Calculated properties

At the r2SCANh level, L12 ErPt₃ shows a volume of the conventional unit cell of 66.72 Å³, a number of formula units Z of 1 and a volume per atom of 16.68 Å³. At the WC level, chalcopyrite CuGaTe₂ in I-42d, no. 122 shows a volume of the conventional unit cell (16 atoms) of 441.2 Å³. At the r²SCAN level, the Mg-Cu-Zn compound Mg₂Cu₂Zn in C2/c, no. 15 shows a volume of the conventional unit cell of 313.6 Å³, a number of formula units Z of 4 and a volume per atom of 15.68 Å³. At the r²SCAN level, Ge1 Nb3 Ru3 Si2 in P-62m, no. 189 shows a volume of the conventional unit cell of 134.8 Å³, a number of formula units Z of 1 and a volume per atom of 14.98 Å³.